| Compound | Space group | observed | Functional | Result |
|---|---|---|---|---|
| EuMoO4Cl | P-1 | - | r²SCAN | energy above the ground-state hull 0.0 meV atom⁻¹; atomization energy per atom 5.42 eV atom⁻¹; mass density 4.52 g cm⁻³ |
| SnP3O9 | P312 | - | r²SCAN | energy above the ground-state hull 34 meV atom⁻¹; atomization energy per atom 5.14 eV atom⁻¹; mass density 2.78 g cm⁻³; formation energy E_f calculated with spin–orbit coupling (SOC) -2.141 eV atom⁻¹ |
| SbBO3 | P-1 | - | r²SCAN+rVV10 | energy above the ground-state hull 54 meV atom⁻¹; atomization energy per atom 5.51 eV atom⁻¹; mass density 4.62 g cm⁻³; formation energy E_f calculated with spin–orbit coupling (SOC) -1.969 eV atom⁻¹ |
| Gd2Co7-type Y2Ni7 | - | - | r²SCAN | energy above the ground-state hull 0.0 meV atom⁻¹; atomization energy per atom 4.87 eV atom⁻¹; mass density 7.86 g cm⁻³ |
| CsMn2V2O7Cl | Pma2 | - | r²SCAN+U | energy above the ground-state hull 3 meV atom⁻¹; mass density 3.72 g cm⁻³ |
| SrHfO3 (strontium hafnium oxide) | Cmcm | SrHfO3 (Pnma): formation enthalpy = -426.26 kcal/mol (298 K); SrHfO3 (orthorhombic perovskite, Pnma): density = 7.6 g/cm³ | r²SCAN | energy above the ground-state hull 0.0 meV atom⁻¹; atomization energy per atom 6.98 eV atom⁻¹; mass density 7.63 g cm⁻³; formation energy E_f calculated with spin–orbit coupling (SOC) -3.645 eV atom⁻¹ |
| BaEuFe2O5 | P4/mmm | - | r²SCAN+U | energy above the ground-state hull 0.0 meV atom⁻¹; mass density 6.75 g cm⁻³ |
| Rb2H2Se | C2/c | - | r²SCAN+rVV10 | energy above the ground-state hull 0.0 meV atom⁻¹; atomization energy per atom 2.59 eV atom⁻¹; mass density 3.31 g cm⁻³ |
| IrBr3 (iridium tribromide) | C2/m | cohesive energy = 3.06 eV per atom (heats of formation), density = 6.82 g/cm³ (monoclinic, 298 K), formation enthalpy = -33.1 kcal/mol (298 K) | r²SCAN+rVV10 | energy above the ground-state hull 0.0 meV atom⁻¹; atomization energy per atom 3.40 eV atom⁻¹; mass density 6.85 g cm⁻³; formation energy E_f calculated with spin–orbit coupling (SOC) -0.383 eV atom⁻¹ |
| TiNb3O6 | R-3 | - | r²SCAN+U | energy above the ground-state hull 0.0 meV atom⁻¹; mass density 5.36 g cm⁻³ |
| C14H10BrN3 | Cc | - | r²SCAN+rVV10 | energy above the ground-state hull 315 meV atom⁻¹; atomization energy per atom 5.17 eV atom⁻¹; mass density 1.64 g cm⁻³ |
| β-trilithium phosphate | - | density = 2.479 g/cm³ (lithiophosphate, X-ray density from cell) | r²SCAN | energy above the ground-state hull 0.0 meV atom⁻¹; atomization energy per atom 5.02 eV atom⁻¹; mass density 2.51 g cm⁻³ |
| Li2Ag3PuO6 | C2/m | - | r²SCAN+U | energy above the ground-state hull 34 meV atom⁻¹; mass density 7.30 g cm⁻³ |
| Rb2B2P2S9 | Pmn2_1 | - | r²SCAN+rVV10 | energy above the ground-state hull 0.0 meV atom⁻¹; atomization energy per atom 3.99 eV atom⁻¹; mass density 2.54 g cm⁻³ |
| SrSb2B4O12 | C2/c | - | r²SCAN | energy above the ground-state hull 0.0 meV atom⁻¹; atomization energy per atom 5.79 eV atom⁻¹; mass density 4.28 g cm⁻³; formation energy E_f calculated with spin–orbit coupling (SOC) -2.326 eV atom⁻¹ |
| ordered Cs0.5Rb0.5Cl3 | P2/m | - | r²SCAN+rVV10 | energy above the ground-state hull 10 meV atom⁻¹; atomization energy per atom 2.49 eV atom⁻¹; mass density 3.06 g cm⁻³ |
| C10H4BrFO3 | P2_12_12_1 | - | r²SCAN+rVV10 | energy above the ground-state hull 320 meV atom⁻¹; atomization energy per atom 5.42 eV atom⁻¹; mass density 2.09 g cm⁻³ |
| InVSe3 | P2_1/m | - | r²SCAN | energy above the ground-state hull 54 meV atom⁻¹; atomization energy per atom 3.73 eV atom⁻¹; mass density 5.54 g cm⁻³ |
| AgCuF4 | C2/c | - | r²SCAN | energy above the ground-state hull 76 meV atom⁻¹; atomization energy per atom 3.23 eV atom⁻¹; mass density 5.44 g cm⁻³ |
| HfNb3O6 | R-3 | - | r²SCAN | energy above the ground-state hull 0.0 meV atom⁻¹; atomization energy per atom 7.16 eV atom⁻¹; mass density 6.58 g cm⁻³; formation energy E_f calculated with spin–orbit coupling (SOC) -2.893 eV atom⁻¹ |
| Zn3Fe2O7 | Cmc2_1 | - | r²SCAN+U | energy above the ground-state hull 116 meV atom⁻¹; mass density 5.87 g cm⁻³ |
| Na5FeCl8 | Cmmm | - | r²SCAN+U+rVV10 | energy above the ground-state hull 9 meV atom⁻¹; mass density 2.26 g cm⁻³ |
| MgCr2O2(PO4)2 | P-1 | - | r²SCAN+U | energy above the ground-state hull 76 meV atom⁻¹; mass density 3.59 g cm⁻³ |
| NiPt2S4 | Fd-3m | - | r²SCAN | energy above the ground-state hull 43 meV atom⁻¹; atomization energy per atom 4.43 eV atom⁻¹; mass density 8.14 g cm⁻³; formation energy E_f calculated with spin–orbit coupling (SOC) -0.454 eV atom⁻¹ |
| BaTa2O6 (barium metatantalate) | Pbam | BaTa2O6 (hexagonal, P6/mmm): density = 7.65 g/cm³ (experimental density) | r²SCAN | energy above the ground-state hull 0.0 meV atom⁻¹; atomization energy per atom 7.17 eV atom⁻¹; mass density 7.93 g cm⁻³; formation energy E_f calculated with spin–orbit coupling (SOC) -3.280 eV atom⁻¹ |
| Na2NiRhF8 | Cmmm | - | r²SCAN+U | energy above the ground-state hull 66 meV atom⁻¹; mass density 3.80 g cm⁻³ |
| C14H19NO4S | P2_1 | - | r²SCAN+rVV10 | energy above the ground-state hull 162 meV atom⁻¹; atomization energy per atom 4.68 eV atom⁻¹; mass density 1.44 g cm⁻³ |
| SrEuHf2O6 | Cmmm | - | r²SCAN | energy above the ground-state hull 22 meV atom⁻¹; atomization energy per atom 6.99 eV atom⁻¹; mass density 8.41 g cm⁻³; formation energy E_f calculated with spin–orbit coupling (SOC) -3.609 eV atom⁻¹ |
| Cs2NiAuO4 | Fdd2 | - | r²SCAN+U+rVV10 | energy above the ground-state hull 109 meV atom⁻¹; mass density 5.00 g cm⁻³; formation energy E_f calculated with spin–orbit coupling (SOC) -0.997 eV atom⁻¹ |
| Y2CuGe2O8 | Cm | - | r²SCAN+U | energy above the ground-state hull 3 meV atom⁻¹; mass density 5.53 g cm⁻³ |
| C17H18O3S | P-1 | - | r²SCAN+rVV10 | energy above the ground-state hull 217 meV atom⁻¹; atomization energy per atom 4.86 eV atom⁻¹; mass density 1.43 g cm⁻³ |
| BaTa4O11 | P6_322 | - | r²SCAN | energy above the ground-state hull 12 meV atom⁻¹; atomization energy per atom 7.26 eV atom⁻¹; mass density 8.00 g cm⁻³; formation energy E_f calculated with spin–orbit coupling (SOC) -3.182 eV atom⁻¹ |